DFT results

At the r²SCAN level, ZrIn6 in Fm-3m shows a unit cell volume (28 atoms) of 700.6 Å³.